First-principles data

According to r2SCAN meta-GGA, thulium pyrogermanate (Tm2Ge2O7) (space group P41212, tetragonal) has a vibrational entropy (50 K) of 15 J/(mol K), a vibrational entropy (100 K) of 57 J/(mol K), a vibrational entropy (200 K) of 146 J/(mol K), a vibrational entropy (298 K) of 220 J/(mol K), a vibrational entropy (600 K) of 382 J/(mol K) and a vibrational entropy (1000 K) of 514 J/(mol K).
According to r²SCAN+rVV10, Ag2GeTe2Se (space group Cmc21, orthorhombic) has a vibrational entropy (50 K) of 65.4 J/(mol K), a vibrational entropy (100 K) of 132.6 J/(mol K), a vibrational entropy (200 K) of 222.6 J/(mol K), a vibrational entropy (298 K) of 279.6 J/(mol K), a vibrational entropy (600 K) of 382.8 J/(mol K) and a vibrational entropy (1000 K) of 458.4 J/(mol K).
According to r2SCAN meta-GGA, AlIrF6 (aluminum iridium fluoride) (space group R-3, rhombohedral) has a vibrational entropy (50 K) of 8.8 J/(mol K), a vibrational entropy (100 K) of 35.2 J/(mol K), a vibrational entropy (200 K) of 97.6 J/(mol K), a vibrational entropy (298 K) of 152.0 J/(mol K), a vibrational entropy (600 K) of 272.8 J/(mol K) and a vibrational entropy (1000 K) of 369.6 J/(mol K).
According to r²SCAN+rVV10, Ba3NbAs3O (space group Pnma, orthorhombic) has a vibrational entropy (50 K) of 50.4 J/(mol K), a vibrational entropy (100 K) of 128.0 J/(mol K), a vibrational entropy (200 K) of 236.8 J/(mol K), a vibrational entropy (298 K) of 308.8 J/(mol K), a vibrational entropy (600 K) of 442.4 J/(mol K) and a vibrational entropy (1000 K) of 543.2 J/(mol K).
At the r2SCAN meta-GGA level, Be4TeO7 (space group F-43m, cubic) shows a vibrational entropy (50 K) of 2 J/(mol K), a vibrational entropy (100 K) of 16 J/(mol K), a vibrational entropy (200 K) of 64 J/(mol K), a vibrational entropy (298 K) of 119 J/(mol K), a vibrational entropy (600 K) of 270 J/(mol K) and a vibrational entropy (1000 K) of 408 J/(mol K).
In the lab, NaB(OH)4 (P-1) shows a standard entropy of 37 cal/(mol K) (298 K). At the r²SCAN+rVV10 level, sodium tetrahydroxyborate (NaB(OH)4) (space group P21/c, monoclinic) shows a vibrational entropy (50 K) of 8 J/(mol K), a vibrational entropy (100 K) of 29 J/(mol K), a vibrational entropy (200 K) of 75 J/(mol K), a vibrational entropy (298 K) of 117 J/(mol K), a vibrational entropy (600 K) of 222 J/(mol K) and a vibrational entropy (1000 K) of 319 J/(mol K).
According to r²SCAN+U, CoGaRhO4 (cobalt gallium rhodium oxide) (space group P4122, tetragonal) has a vibrational entropy (50 K) of 4.9 J/(mol K), a vibrational entropy (100 K) of 23.1 J/(mol K), a vibrational entropy (200 K) of 71.4 J/(mol K), a vibrational entropy (298 K) of 116.9 J/(mol K), a vibrational entropy (600 K) of 220.5 J/(mol K) and a vibrational entropy (1000 K) of 305.2 J/(mol K).
At the r2SCAN meta-GGA level, intermetallic Mg3Ni2Ga (space group Fd-3m, cubic) shows a vibrational entropy (50 K) of 9.0 J/(mol K), a vibrational entropy (100 K) of 45.0 J/(mol K), a vibrational entropy (200 K) of 118.2 J/(mol K), a vibrational entropy (298 K) of 171.0 J/(mol K), a vibrational entropy (600 K) of 271.2 J/(mol K) and a vibrational entropy (1000 K) of 346.8 J/(mol K).
At the r2SCAN meta-GGA level, intermetallic ThRu2 (space group Fd-3m, cubic) shows a vibrational entropy (50 K) of 23.7 J/(mol K), a vibrational entropy (100 K) of 57.9 J/(mol K), a vibrational entropy (200 K) of 103.8 J/(mol K), a vibrational entropy (298 K) of 132.3 J/(mol K), a vibrational entropy (600 K) of 183.9 J/(mol K) and a vibrational entropy (1000 K) of 222.0 J/(mol K).
According to r²SCAN+U, Mn(PO4)F (space group P-1, triclinic) has a vibrational entropy (50 K) of 4.2 J/(mol K), a vibrational entropy (100 K) of 18.9 J/(mol K), a vibrational entropy (200 K) of 60.9 J/(mol K), a vibrational entropy (298 K) of 100.8 J/(mol K), a vibrational entropy (600 K) of 195.3 J/(mol K) and a vibrational entropy (1000 K) of 276.5 J/(mol K).
According to r²SCAN+rVV10, RbHoSe2 (rubidium holmium selenide) (space group R-3m, rhombohedral) has a vibrational entropy (50 K) of 25.6 J/(mol K), a vibrational entropy (100 K) of 70.0 J/(mol K), a vibrational entropy (200 K) of 130.8 J/(mol K), a vibrational entropy (298 K) of 168.8 J/(mol K), a vibrational entropy (600 K) of 237.6 J/(mol K) and a vibrational entropy (1000 K) of 288.4 J/(mol K).
According to r²SCAN+U+rVV10, Cs2NiO2 (cesium nickel oxide) (space group I4/mmm, tetragonal) has a vibrational entropy (50 K) of 39.5 J/(mol K), a vibrational entropy (100 K) of 89.5 J/(mol K), a vibrational entropy (200 K) of 156.0 J/(mol K), a vibrational entropy (298 K) of 198.5 J/(mol K), a vibrational entropy (600 K) of 279.5 J/(mol K) and a vibrational entropy (1000 K) of 341.5 J/(mol K).
At the r²SCAN+rVV10 level, CH6N2 (space group P21/c, monoclinic) shows a vibrational entropy (50 K) of 10.8 J/(mol K), a vibrational entropy (100 K) of 30.6 J/(mol K), a vibrational entropy (200 K) of 64.8 J/(mol K), a vibrational entropy (298 K) of 90.9 J/(mol K), a vibrational entropy (600 K) of 158.4 J/(mol K) and a vibrational entropy (1000 K) of 230.4 J/(mol K).
At the r2SCAN meta-GGA level, Cu2F5 (copper fluoride) (space group C2/c, monoclinic) shows a vibrational entropy (50 K) of 8.4 J/(mol K), a vibrational entropy (100 K) of 37.1 J/(mol K), a vibrational entropy (200 K) of 103.6 J/(mol K), a vibrational entropy (298 K) of 157.5 J/(mol K), a vibrational entropy (600 K) of 268.8 J/(mol K) and a vibrational entropy (1000 K) of 355.6 J/(mol K).
At the r²SCAN+U level, Ba6Ni5O15 (space group R32) shows a vibrational entropy (50 K) of 55 J/(mol K), a vibrational entropy (100 K) of 174 J/(mol K), a vibrational entropy (200 K) of 400 J/(mol K), a vibrational entropy (298 K) of 588 J/(mol K), a vibrational entropy (600 K) of 985 J/(mol K) and a vibrational entropy (1000 K) of 1303 J/(mol K).
According to r2SCAN meta-GGA, chromium monogermanide (CrGe) (space group P213, cubic) has a vibrational entropy (50 K) of 4.8 J/(mol K), a vibrational entropy (100 K) of 19.6 J/(mol K), a vibrational entropy (200 K) of 45.6 J/(mol K), a vibrational entropy (298 K) of 63.6 J/(mol K), a vibrational entropy (600 K) of 97.4 J/(mol K) and a vibrational entropy (1000 K) of 122.6 J/(mol K).
At the r2SCAN meta-GGA level, lithium magnesium alanate (LiMgAl3H12) (space group P21/c, monoclinic) shows a vibrational entropy (50 K) of 17 J/(mol K), a vibrational entropy (100 K) of 56 J/(mol K), a vibrational entropy (200 K) of 139 J/(mol K), a vibrational entropy (298 K) of 214 J/(mol K), a vibrational entropy (600 K) of 394 J/(mol K) and a vibrational entropy (1000 K) of 566 J/(mol K).
At the r²SCAN+rVV10 level, In(SeO3)Cl (space group Pbca) shows a vibrational entropy (50 K) of 15.6 J/(mol K), a vibrational entropy (100 K) of 48.0 J/(mol K), a vibrational entropy (200 K) of 105.0 J/(mol K), a vibrational entropy (298 K) of 149.4 J/(mol K), a vibrational entropy (600 K) of 241.2 J/(mol K) and a vibrational entropy (1000 K) of 314.4 J/(mol K).
At the r2SCAN meta-GGA level, lithium tetrachlorogallate (LiGaCl4) (space group P21/c, monoclinic) shows a vibrational entropy (50 K) of 34.8 J/(mol K), a vibrational entropy (100 K) of 85.2 J/(mol K), a vibrational entropy (200 K) of 161.4 J/(mol K), a vibrational entropy (298 K) of 214.2 J/(mol K), a vibrational entropy (600 K) of 314.4 J/(mol K) and a vibrational entropy (1000 K) of 390.0 J/(mol K).
At the r2SCAN meta-GGA level, Bi4V2O11 (bismuth vanadium oxide) (space group P-1, triclinic) shows a vibrational entropy (50 K) of 61 J/(mol K), a vibrational entropy (100 K) of 156 J/(mol K), a vibrational entropy (200 K) of 320 J/(mol K), a vibrational entropy (298 K) of 445 J/(mol K), a vibrational entropy (600 K) of 706 J/(mol K) and a vibrational entropy (1000 K) of 911 J/(mol K).
Experiment gives Ru (close-packed hexagonal, P63/mmc) a standard entropy of 6.82 cal/(mol K). At the r2SCAN meta-GGA level, ruthenium (Ru) (space group P63/mmc, hexagonal) shows a vibrational entropy (50 K) of 1.6 J/(mol K), a vibrational entropy (100 K) of 8.5 J/(mol K), a vibrational entropy (200 K) of 21.7 J/(mol K), a vibrational entropy (298 K) of 30.7 J/(mol K), a vibrational entropy (600 K) of 47.6 J/(mol K) and a vibrational entropy (1000 K) of 60.2 J/(mol K).
According to r2SCAN meta-GGA, IrO(PO4) (space group C2/c, monoclinic) has a vibrational entropy (50 K) of 7.0 J/(mol K), a vibrational entropy (100 K) of 25.2 J/(mol K), a vibrational entropy (200 K) of 68.6 J/(mol K), a vibrational entropy (298 K) of 108.5 J/(mol K), a vibrational entropy (600 K) of 202.3 J/(mol K) and a vibrational entropy (1000 K) of 284.2 J/(mol K).
At the r²SCAN+U level, MgV4O9 (space group P4/n) shows a vibrational entropy (50 K) of 13 J/(mol K), a vibrational entropy (100 K) of 55 J/(mol K), a vibrational entropy (200 K) of 157 J/(mol K), a vibrational entropy (298 K) of 246 J/(mol K), a vibrational entropy (600 K) of 449 J/(mol K) and a vibrational entropy (1000 K) of 616 J/(mol K).
According to r2SCAN meta-GGA, FeTeS (space group Pmn21, orthorhombic) has a vibrational entropy (50 K) of 3.6 J/(mol K), a vibrational entropy (100 K) of 18.0 J/(mol K), a vibrational entropy (200 K) of 50.7 J/(mol K), a vibrational entropy (298 K) of 75.9 J/(mol K), a vibrational entropy (600 K) of 125.1 J/(mol K) and a vibrational entropy (1000 K) of 162.6 J/(mol K).